We ran r²SCAN+rVV10 on FePtTe4 in P2/m and found that its distance to the convex hull is 47 meV atom⁻¹, its crystal binding energy relative to isolated atoms is 3.73 eV/atom, its density of states at the Fermi energy is 0.40 per eV per atom, its band value of the electronic specific heat coefficient is 5.64 mJ/(mol K²), its density is 8.53 g/cm3 and its SOC-corrected formation energy is -0.207 eV/atom.

We ran r2SCAN meta-GGA on NbFeP in Pnma and found that its distance to the convex hull is 0.0 meV atom⁻¹, its crystal binding energy relative to isolated atoms is 5.61 eV/atom, its density of states at the Fermi energy is 0.26 per eV per atom, its band value of the electronic specific heat coefficient is 1.83 mJ/(mol K²) and its density is 7.91 g/cm3.

When Sc4Ir3Ag in P4/mmm is calculated with r2SCAN meta-GGA, the distance to the convex hull is 0.0 meV atom⁻¹, the crystal binding energy relative to isolated atoms is 5.97 eV/atom, the density of states at the Fermi energy is 0.34 per eV per atom, the band value of the electronic specific heat coefficient is 6.48 mJ/(mol K²), the density is 10.29 g/cm3 and the SOC-corrected formation energy is -0.918 eV/atom.

We ran r2SCAN meta-GGA on ThRhP in P63/mmc and found that its distance to the convex hull is 0.0 meV atom⁻¹, its crystal binding energy relative to isolated atoms is 6.37 eV/atom, its density of states at the Fermi energy is 0.33 per eV per atom, its band value of the electronic specific heat coefficient is 2.37 mJ/(mol K²), its density is 10.29 g/cm3 and its SOC-corrected formation energy is -1.451 eV/atom.

We ran r2SCAN meta-GGA on LaYGa6 in P4/mmm and found that its distance to the convex hull is 143 meV atom⁻¹, its crystal binding energy relative to isolated atoms is 3.63 eV/atom, its density of states at the Fermi energy is 0.49 per eV per atom, its band value of the electronic specific heat coefficient is 9.12 mJ/(mol K²) and its density is 6.51 g/cm3.

When YSn5 in Cmmm is calculated with r2SCAN meta-GGA, the distance to the convex hull is 159 meV atom⁻¹, the crystal binding energy relative to isolated atoms is 3.56 eV/atom, the density of states at the Fermi energy is 0.54 per eV per atom, the band value of the electronic specific heat coefficient is 7.62 mJ/(mol K²), the density is 7.08 g/cm3 and the SOC-corrected formation energy is -0.158 eV/atom.

When Sc6MgIr5 in Immm is calculated with r2SCAN meta-GGA, the distance to the convex hull is 15 meV atom⁻¹, the crystal binding energy relative to isolated atoms is 6.09 eV/atom, the density of states at the Fermi energy is 0.35 per eV per atom, the band value of the electronic specific heat coefficient is 9.8 mJ/(mol K²), the density is 10.14 g/cm3 and the SOC-corrected formation energy is -0.951 eV/atom.

When Hf4ZrMnSb2 in I4/mcm is calculated with r2SCAN meta-GGA, the distance to the convex hull is 11 meV atom⁻¹, the crystal binding energy relative to isolated atoms is 5.42 eV/atom, the density of states at the Fermi energy is 0.70 per eV per atom, the band value of the electronic specific heat coefficient is 13.28 mJ/(mol K²), the density is 11 g/cm3 and the SOC-corrected formation energy is -0.494 eV/atom.

We ran r2SCAN meta-GGA on Ta4ZnSi in I422 and found that its distance to the convex hull is 12 meV atom⁻¹, its crystal binding energy relative to isolated atoms is 6.69 eV/atom, its density of states at the Fermi energy is 0.52 per eV per atom, its band value of the electronic specific heat coefficient is 7.38 mJ/(mol K²), its density is 13.93 g/cm3 and its SOC-corrected formation energy is -0.367 eV/atom.

We ran r2SCAN meta-GGA on Ba2AgAl3 in Cm and found that its distance to the convex hull is 46 meV atom⁻¹, its crystal binding energy relative to isolated atoms is 3.21 eV/atom, its density of states at the Fermi energy is 0.59 per eV per atom, its band value of the electronic specific heat coefficient is 8.34 mJ/(mol K²) and its density is 4.38 g/cm3.

We ran r2SCAN meta-GGA on Ca2Pt3AgGe4 in P-4m2 and found that its distance to the convex hull is 39 meV atom⁻¹, its crystal binding energy relative to isolated atoms is 4.66 eV/atom, its density of states at the Fermi energy is 0.39 per eV per atom, its band value of the electronic specific heat coefficient is 9.1 mJ/(mol K²), its density is 9.22 g/cm3 and its SOC-corrected formation energy is -0.689 eV/atom.

When Y4IrAg3 in R-3m is calculated with r2SCAN meta-GGA, the distance to the convex hull is 0.0 meV atom⁻¹, the crystal binding energy relative to isolated atoms is 4.52 eV/atom, the density of states at the Fermi energy is 0.69 per eV per atom, the band value of the electronic specific heat coefficient is 12.96 mJ/(mol K²), the density is 7.96 g/cm3 and the SOC-corrected formation energy is -0.490 eV/atom.

When BaNi2Cu in R-3m is calculated with r2SCAN meta-GGA, the distance to the convex hull is 18 meV atom⁻¹, the crystal binding energy relative to isolated atoms is 3.81 eV/atom, the density of states at the Fermi energy is 0.63 per eV per atom, the band value of the electronic specific heat coefficient is 5.92 mJ/(mol K²) and the density is 6.68 g/cm3.

When Y2Fe3Ir2B4 in Fmmm is calculated with r2SCAN meta-GGA, the distance to the convex hull is 91 meV atom⁻¹, the crystal binding energy relative to isolated atoms is 6.06 eV/atom, the density of states at the Fermi energy is 0.15 per eV per atom, the band value of the electronic specific heat coefficient is 3.8 mJ/(mol K²), the density is 9.44 g/cm3 and the SOC-corrected formation energy is -0.493 eV/atom.

When Sr2Pt3AgSi4 in P-4m2 is calculated with r2SCAN meta-GGA, the distance to the convex hull is 35 meV atom⁻¹, the crystal binding energy relative to isolated atoms is 5.02 eV/atom, the density of states at the Fermi energy is 0.40 per eV per atom, the band value of the electronic specific heat coefficient is 9.5 mJ/(mol K²), the density is 8.71 g/cm3 and the SOC-corrected formation energy is -0.797 eV/atom.

We ran r2SCAN meta-GGA on Ba2Sr2Pd in P4/mmm and found that its distance to the convex hull is 29 meV atom⁻¹, its crystal binding energy relative to isolated atoms is 2.62 eV/atom, its density of states at the Fermi energy is 0.78 per eV per atom, its band value of the electronic specific heat coefficient is 9.15 mJ/(mol K²) and its density is 3.69 g/cm3.

When ordered Mg0.8Zn0.2Pt in P4/mmm is calculated with r2SCAN meta-GGA, the distance to the convex hull is 3 meV atom⁻¹, the crystal binding energy relative to isolated atoms is 4.53 eV/atom, the density of states at the Fermi energy is 0.20 per eV per atom, the band value of the electronic specific heat coefficient is 0.92 mJ/(mol K²), the density is 12.45 g/cm3 and the SOC-corrected formation energy is -0.819 eV/atom.

We ran r2SCAN meta-GGA on Hf2ZrInN in P4/mmm and found that its distance to the convex hull is 112 meV atom⁻¹, its crystal binding energy relative to isolated atoms is 6.00 eV/atom, its density of states at the Fermi energy is 0.42 per eV per atom, its band value of the electronic specific heat coefficient is 4.95 mJ/(mol K²), its density is 10.67 g/cm3 and its SOC-corrected formation energy is -0.885 eV/atom.

When YSc3Zn4 in P4/mmm is calculated with r2SCAN meta-GGA, the distance to the convex hull is 14 meV atom⁻¹, the crystal binding energy relative to isolated atoms is 3.15 eV/atom, the density of states at the Fermi energy is 0.82 per eV per atom, the band value of the electronic specific heat coefficient is 15.52 mJ/(mol K²) and the density is 5.16 g/cm3.

When Fr2CuAsI6 in Fm-3m is calculated with r²SCAN+rVV10, the distance to the convex hull is 51 meV atom⁻¹, the density of states at the Fermi energy is 0.03 per eV per atom, the band value of the electronic specific heat coefficient is 0.7 mJ/(mol K²), the density is 5.95 g/cm3 and the SOC-corrected formation energy is -0.801 eV/atom.

When Ca6As3O in Cmc21 is calculated with r²SCAN+rVV10, the distance to the convex hull is 131 meV atom⁻¹, the crystal binding energy relative to isolated atoms is 4.14 eV/atom, the density of states at the Fermi energy is 0.31 per eV per atom, the band value of the electronic specific heat coefficient is 7.2 mJ/(mol K²) and the density is 2.95 g/cm3.

We ran r2SCAN meta-GGA on Zr4SiC2P in P-6m2 and found that its distance to the convex hull is 98 meV atom⁻¹, its crystal binding energy relative to isolated atoms is 6.79 eV/atom, its density of states at the Fermi energy is 0.34 per eV per atom, its band value of the electronic specific heat coefficient is 6.48 mJ/(mol K²) and its density is 5.79 g/cm3.

We ran r2SCAN meta-GGA on CoNiPt2 in P4/mmm and found that its distance to the convex hull is 7 meV atom⁻¹, its crystal binding energy relative to isolated atoms is 5.32 eV/atom, its density of states at the Fermi energy is 0.99 per eV per atom, its band value of the electronic specific heat coefficient is 9.36 mJ/(mol K²), its density is 15.95 g/cm3 and its SOC-corrected formation energy is -0.125 eV/atom.

We ran r2SCAN meta-GGA on Hf5Co3 in P63/mcm and found that its distance to the convex hull is 132 meV atom⁻¹, its crystal binding energy relative to isolated atoms is 5.93 eV/atom, its density of states at the Fermi energy is 0.77 per eV per atom, its band value of the electronic specific heat coefficient is 14.48 mJ/(mol K²), its density is 12.98 g/cm3 and its SOC-corrected formation energy is -0.186 eV/atom.

When Ca2Ga2Al5 in P4/mmm is calculated with r2SCAN meta-GGA, the distance to the convex hull is 86 meV atom⁻¹, the crystal binding energy relative to isolated atoms is 3.35 eV/atom, the density of states at the Fermi energy is 0.31 per eV per atom, the band value of the electronic specific heat coefficient is 6.57 mJ/(mol K²) and the density is 3.32 g/cm3.

When V4Al2CN in P-3m1 is calculated with r2SCAN meta-GGA, the distance to the convex hull is 20 meV atom⁻¹, the crystal binding energy relative to isolated atoms is 5.52 eV/atom, the density of states at the Fermi energy is 0.56 per eV per atom, the band value of the electronic specific heat coefficient is 10.56 mJ/(mol K²) and the density is 5.05 g/cm3.

When IrAl6Ge2 in P-62m is calculated with r2SCAN meta-GGA, the distance to the convex hull is 72 meV atom⁻¹, the crystal binding energy relative to isolated atoms is 4.32 eV/atom, the density of states at the Fermi energy is 0.16 per eV per atom, the band value of the electronic specific heat coefficient is 3.51 mJ/(mol K²), the density is 5.58 g/cm3 and the SOC-corrected formation energy is -0.270 eV/atom.

We ran r2SCAN meta-GGA on ScFe4Al8 in I4/mmm and found that its distance to the convex hull is 0.0 meV atom⁻¹, its crystal binding energy relative to isolated atoms is 4.33 eV/atom, its density of states at the Fermi energy is 0.45 per eV per atom, its band value of the electronic specific heat coefficient is 13.7 mJ/(mol K²) and its density is 4.37 g/cm3.

When Ag2CuGaF6 in P21/c is calculated with r2SCAN meta-GGA, the distance to the convex hull is 111 meV atom⁻¹, the crystal binding energy relative to isolated atoms is 3.63 eV/atom, the density of states at the Fermi energy is 0.24 per eV per atom, the band value of the electronic specific heat coefficient is 5.6 mJ/(mol K²) and the density is 6.06 g/cm3.

When Yb2CuWO6 in C2/m is calculated with r²SCAN+U, the distance to the convex hull is 198 meV atom⁻¹, the density of states at the Fermi energy is 1.10 per eV per atom, the band value of the electronic specific heat coefficient is 26.0 mJ/(mol K²), the density is 9.26 g/cm3 and the density of states at the Fermi energy including spin-orbit interaction is 1.11 per eV per atom.

We ran r²SCAN+rVV10 on La5Sb4S in I4/m and found that its distance to the convex hull is 22 meV atom⁻¹, its crystal binding energy relative to isolated atoms is 5.23 eV/atom, its density of states at the Fermi energy is 0.26 per eV per atom, its band value of the electronic specific heat coefficient is 6.1 mJ/(mol K²), its density is 6.12 g/cm3 and its SOC-corrected formation energy is -1.691 eV/atom.

We ran r2SCAN meta-GGA on Hf3In5 in Cmmm and found that its distance to the convex hull is 49 meV atom⁻¹, its crystal binding energy relative to isolated atoms is 4.09 eV/atom, its density of states at the Fermi energy is 0.44 per eV per atom, its band value of the electronic specific heat coefficient is 8.32 mJ/(mol K²), its density is 10.62 g/cm3 and its SOC-corrected formation energy is -0.207 eV/atom.